Computed values

Task: estimate the SevenNet-0 (machine-learned potential) result for BaCdTiSe4 (P4/nbm, No. 125).
Answer: volume of the conventional unit cell (14 atoms) 455.3 Å³ and volume per atom 32.52 Å³

Task: estimate the r2SCAN+rVV10 result for BaCuScTe3 (Cmcm, No. 63).
Answer: volume of the conventional unit cell 695.0 Å³, number of formula units Z 4 and volume per atom 28.96 Å³

Task: estimate the rev-vdW-DF2 result for SnGeSe2 (Pmc21, No. 26).
Answer: volume of the conventional unit cell 203.4 Å³, number of atoms in the cell 8 and volume per atom 25.43 Å³

Task: estimate the r2SCAN result for ScSiO3 (P41212).
Answer: volume of the conventional unit cell 446.0 Å³ and number of atoms in the cell 40

Task: estimate the PET-OMat-S (machine-learned potential) result for In4Sb3PS4 (Cm, No. 8) (remark: doubtful: it relaxed to a cell whose proportions differ from the given one's by over 8%).
Answer: volume of the conventional unit cell (Z = 2) 675.7 Å³

Q: What does PBE give for Ge3Hf3N8 (P-6, No. 174)?
A: The volume of the conventional unit cell (14 atoms) is 209.2 Å³ and the volume per atom is 14.94 Å³.

Q: What does r2SCAN+rVV10 give for NiPO4 (Cmcm, No. 63)?
A: The volume of the conventional unit cell (Z = 4) is 234.0 Å³ and the volume per atom is 9.750 Å³.

Q: What does r2SCAN+rVV10 give for calcite-type GaBO3?
A: The volume of the conventional unit cell (hexagonal axes, Z = 6) is 255.3 Å³.

Task: estimate the PBEsol result for Ba2SnPbO6 (P4/mmm, No. 123).
Answer: volume of the conventional unit cell (10 atoms) 148.5 Å³

Task: estimate the PBEsol result for Nb7Ni6 (R-3m, No. 166).
Answer: volume of the conventional unit cell (hexagonal axes, 39 atoms) 546.9 Å³

Q: What does r2SCAN+rVV10 give for SiNHCl7 (P1, No. 1)?
A: The volume of the conventional unit cell (Z = 2) is 520.2 Å³ and the volume per atom is 26.01 Å³.

Task: estimate the r2SCAN result for thiospinel CuZr2S4.
Answer: volume of the conventional unit cell (56 atoms) 1126 Å³

Task: estimate the PBE result for L21 Fe2TaGa.
Answer: volume of the conventional unit cell 206.7 Å³ and number of formula units Z 4

Q: What does PET-OMat-S (machine-learned potential) give for Rb4Mg4Bi3As (I4mm, No. 107)?
A: The volume of the conventional unit cell (Z = 2) is 851.8 Å³.

Task: estimate the PBEsol result for Ti5W4Al2B4C5 (P63/mmc, No. 194).
Answer: volume of the conventional unit cell 428.0 Å³ and number of atoms in the cell 40

Q: What does vdW-DF2 give for HfPtPd2 (P4/mmm, No. 123)?
A: The volume of the conventional unit cell is 70.36 Å³, the number of atoms in the cell is 4 and the volume per atom is 17.59 Å³.

Q: What does r2SCAN give for Sc2FeBeSi (C2/m)?
A: The volume of the conventional unit cell is 317.8 Å³, the number of atoms in the cell is 20 and the volume per atom is 15.89 Å³.

Task: estimate the r2SCAN+U+rVV10 result for KMnFe2Br8 (P1, No. 1).
Answer: volume of the conventional unit cell 373.0 Å³, number of formula units Z 1 and volume per atom 31.08 Å³

Q: What does r2SCAN give for BiZr4Te3 (P-6m2, No. 187)?
A: The volume of the conventional unit cell (Z = 1) is 197.2 Å³ and the volume per atom is 24.65 Å³.

Task: estimate the r2SCAN+rVV10 result for Pb2HfO6 (Pbcn, No. 60).
Answer: volume of the conventional unit cell (Z = 4) 469.8 Å³

Task: estimate the MACE-MPA-0 (machine-learned potential) result for SrCa3O12 (C2, No. 5).
Answer: volume of the conventional unit cell 419.0 Å³, number of formula units Z 2 and volume per atom 13.09 Å³

Task: estimate the HSE06 result for Tl3MnO6 (R-3, No. 148).
Answer: volume of the conventional unit cell (hexagonal axes, 60 atoms) 815.4 Å³ and volume per atom 13.59 Å³

Q: What does r2SCAN-L give for ZnYSn2 (P4/mmm, No. 123)?
A: The volume of the conventional unit cell is 93.34 Å³ and the number of atoms in the cell is 4.

Q: What does PBEsol give for ScGa2AlO6 (Cm)?
A: The volume of the conventional unit cell is 215.6 Å³ and the number of atoms in the cell is 20.